DFT results

CuHg$_{2}$BS$_{4}$ [I$\bar{4}$, #82] by r2SCAN with spin–orbit coupling (remark: The undoped crystal's own electrons and holes change the coefficient by 10 μV/K or more up to 10¹⁹ per cm³ at 600 K and up to 10²⁰ at 900 K, and the second set's often at heavier doping and lower temperature too. Those values, of which some even have their sign reversed, hang on the gap, and on giving electrons and holes the same relaxation time. r2SCAN usually makes a gap too narrow. HSE06 gives these bands a gap of 1.27 eV) => intrinsic a-axis thermopower at room temperature -622 μV/K, intrinsic a-axis thermopower at 600 K -301 μV/K, intrinsic a-axis thermopower at 900 K -219 μV/K, S$_{c}$ (undoped, 300 K) -438 μV/K, S$_{c}$ (undoped, 600 K) -191 μV/K, S$_{c}$ (undoped, 900 K) -113 μV/K
Y$_{2}$Zr$_{3}$Ir$_{2}$ [C2/m, #12] by r2SCAN => density of states at the Fermi energy including spin-orbit interaction 0.95 per eV per atom, E$_{coh}$ with spin-orbit coupling 6.01 eV/atom